HgGa2Al2 [R-3m] was studied in G₀W₀@r2SCAN, where its G0W0 electron lifetime at 2 eV equals 14.4 fs, its electron λ_inel (2 eV, G₀W₀) equals 18.2 nm, its electron λ_inel (5 eV, G₀W₀) equals 3.7 nm, its quasihole lifetime at 2 eV from one-shot GW equals 11.5 fs and its hole IMFP at 2 eV (G0W0) equals 13.8 nm.

Within r2SCAN with HSE06 band edges, Sn_Bi in Ti3Bi6TeO18 [#1] (1a site, fractional coordinates 0, 0, 0, growth limit where the defect forms most readily) is found to have a formation energy (charge +1, Fermi level at VBM) of -0.02 eV, a formation energy (charge 0, Fermi level at VBM) of 2.29 eV and a formation energy (charge -1, Fermi level at VBM) of 4.21 eV.

cation-ordered rock-salt lithium orthoniobate (100) covered by face-centered cubic silver(110), fit 3 was studied in r2SCAN+rVV10, where its shortest distance across the interface equals 2.53 Å and its interface dipole barrier equals 0.950 eV.

Within r2SCAN, the Sc-Rh-Zn compound ScRhZn2 [#139] is found to have an ε2^inter(0.5 eV) of 12, an ε2^inter(0.75 eV) of 4.8, an ε2^inter(1 eV) of 5.6, an ε2^inter(1.25 eV) of 10, an ε2^inter(1.5 eV) of 14 and an ε2^inter(2 eV) of 17.

FeOSe [#14] was studied in r2SCAN, where its C11 equals 149 GPa, its C12 equals 67.2 GPa, its C13 equals 69.8 GPa, its C22 equals 182 GPa, its C23 equals 48.1 GPa and its C33 equals 158 GPa.

the Sc-Ir-Cu compound Sc5IrCu4 [#123] was studied in r2SCAN, where its E_form equals -0.4 eV per atom.

Within r2SCAN, the barium zinc gallium silicide BaZnGa2Si [#44] is found to have a Bader partial charge averaged over Ba sites of 1.21 e, a Bader partial charge averaged over Zn sites of -0.04 e, a Bader partial charge averaged over Ga sites of -0.22 e and a Bader partial charge averaged over Si sites of -0.73 e.

ordered Sn0.125Ge0.875 [#121] was studied in r2SCAN, where its atomic volume equals 24 Å³/atom.

Within r2SCAN+rVV10, Sb(0001) on B2O3(01−11) (trigonal boria structure) (remark: this method failed a lab check: a work of adhesion's change between two substrates) is found to have a work of separation (WoS) of 0.18 J m-2, a min(W_sep, 2γ_metal) of 0.18 J m-2 and a contact angle of 114 degrees.

Within HSE06, the cesium magnesium manganese hydride Cs2MgMnH6 [#164] is found to have a calculated band gap Eg of 2.6 eV.

the lanthanum iridium selenide LaIr4Se8 [#166] was studied in r2SCAN, where its ε2^inter(3 eV) equals 11 and its ε2^inter(5 eV) equals 7.8.

the Ti-Pd-Al compound TiPdAl [#194] was studied in HISS, where its electronic DOS in a window of about ±0.2 eV centered on the Fermi energy equals 0.449 states/eV per atom.

the nickel chromium titanium oxide NiCr2TiO6 [#146] was studied in r2SCAN+U, where its C15 equals 4.5 GPa.

the thallium scandium sulfide Tl3ScS3 [#11] was studied in HSE06, where its calculated band gap Eg equals 1.2 eV.

Within r2SCAN, the Zr-Zn-Ga compound Zr6ZnGa [#123] is found to have a C11 of 149 GPa, a C12 of 75.8 GPa, a C13 of 76.1 GPa, a C33 of 147 GPa, a C44 of 66.7 GPa and a C66 of 66.5 GPa.

Within HSE06, Cu2Ba3Rb2Sb2S10 [#12] is found to have an optical permittivity ε_opt of 5.25, a refractive index (RI) of 2.29, a Δn of 0.281, an electronic zero-frequency reflectivity R(0) of 0.154 and an electronic contribution to the polarizability of 67.9 Å³ per formula unit.

the Ca-Ir-Au compound Ca4IrAu [#15] was studied in r2SCAN, where its ρλ figure of merit along the worst transport axis equals 39.3 ×10⁻¹⁶ Ω m².

Within HSE06+BSE, LaGaB2O6 [R-3] (on the lattice of YGaB2O6) (remark: doubtful) is found to have an Eb^exc of the direct-exciton ground state of 1.278 eV, an energy of the first bright exciton of 6.650 eV and an index of refraction at 589 nm (excitons included) of 1.876.

NaGeNO [#59] was studied in HSE06, where its ΘD (elastic) equals 660.6 K.

Within r2SCAN, the Ba-Mg-Pd compound BaMg3Pd [#221] is found to have an absorption cross section per particle volume (C_abs/V) for a small sphere immersed in water, 400 to 700 nm of 20 μm²/μm³ and an absorption cross section per particle volume (C_abs/V) for a small sphere immersed in water, 700 to 1350 nm of 11 μm²/μm³.

A disordered solid solution of LaxY1−xNbO4 (x = 0.25) [#15] was studied in HSE06, where its calculated band gap Eg equals 5.3 eV.

Within r2SCAN+U, SrCr2(SeO3)4 [P2/m] is found to have an E_hull of 0.0 meV/atom and a calculated density of 4.35 g cm⁻³.

C16H16O14U [#2] was studied in r2SCAN+rVV10, where its E_hull equals 121 meV/atom, its energy of cohesion equals 5.24 eV per atom, its calculated density equals 2.56 g cm⁻³ and its formation energy with SOC equals -0.843 eV per atom.

Within r2SCAN+rVV10, the cesium lithium lead bromide Cs2Li2PbBr6 [#12] is found to have a Bader partial charge averaged over Cs sites of 0.86 e, a Bader partial charge averaged over Li sites of 0.89 e, a Bader partial charge averaged over Pb sites of 1.22 e and a Bader partial charge averaged over Br sites of -0.79 e.